Simulation summary

Within DFT-r2SCAN, Nb2FeCo3 (space group P63/mmc) is found to have a net moment of 0.00 μB per atom.

Within r2SCAN+rVV10, VWSb (space group I4/mmm) is found to have a net moment of 0.00 μB per atom.

Ba6AuSe2I3 (space group C2/m) was studied in r2SCAN+rVV10, where its net moment equals 0.00 μB per atom.

K2FeO3 (space group Pbcn) was studied in r2SCAN+U, where its net moment equals 0.00 μB per atom.

Within r2SCAN+rVV10, Ge3WO6 (space group C2/c) is found to have a net moment of 0.00 μB per atom.

Within DFT-r2SCAN, Cu2CdIn2Se5 (space group Cm) is found to have a net moment of 0.00 μB per atom.

MnHfO3 (space group R-3) was studied in r2SCAN+U, where its net moment equals 0.00 μB per atom.

Within DFT-r2SCAN, SrYGaTe4 (space group C2/m) is found to have a net moment of 0.00 μB per atom.

Ba5Ga2Bi (space group I4/mcm) was studied in DFT-r2SCAN, where its net moment equals 0.28 μB per atom.

TiMnAs (space group P-62m) (spins parallel) was studied in v2-sregTM, where its net moment equals 0.21 μB per atom.

Within DFT-PBEsol, YTa3C4 (space group R-3m) is found to have a net moment of 0.00 μB per atom.

Within DFT-r2SCAN, MnRh5Ga4 (space group P4/mmm) is found to have a net moment of 0.47 μB per atom.

Within rev-vdW-DF2, 1T-GeS2 is found to have a net moment of 0.00 μB per atom.

Fe2NiAlC (space group P4/mmm) was studied in PBEsol+SOC, where its net moment equals 0.38 μB per atom.

Sr2SbF (space group I-42d) was studied in DFT-r2SCAN, where its net moment equals 0.00 μB per atom.

KTcH2F8 (space group P-1) was studied in r2SCAN+rVV10, where its net moment equals 0.17 μB per atom.